DFT results

When PtSn2V2S10 (P-3m1) is calculated with r²SCAN+D3(BJ), the unit cell volume (Z = 1) is 300.7 Å³ and the volume per atom is 20.05 Å³.

We ran r²SCAN+rVV10 on Pd5Mn (Cmmm) and found that its volume of the conventional unit cell is 176.0 Å³, its number of formula units Z is 2 and its volume per atom is 14.67 Å³.

We ran SevenNet-l3i5 (machine-learned potential) on CuRhF8 (Imm2) and found that its unit-cell volume (20 atoms) is 287.3 Å³ and its volume per atom is 14.37 Å³.

When Au3NaSe2 (P-3m1) is calculated with r²SCAN, the cell volume V is 162.5 Å³, the number of atoms in the cell is 6 and the volume per atom is 27.09 Å³.

When beta-Mn2V2O7 (C2/m) is calculated with r²SCAN, the unit cell volume (Z = 2) is 272.8 Å³.

We ran r²SCAN on Cr2GaNaO8 (C2/m) and found that its volume of the unit cell is 313.9 Å³, its number of atoms in the cell is 24 and its volume per atom is 13.08 Å³.

When In4CuAg2 (C2/m) is calculated with GGA-PBEsol, the unit-cell volume (Z = 2) is 288.2 Å³.

We ran PET-OMAD-S+D3(BJ) (machine-learned potential) on MoSeTe (P-3m1) and found that its unit-cell volume (Z = 2) is 124.4 Å³.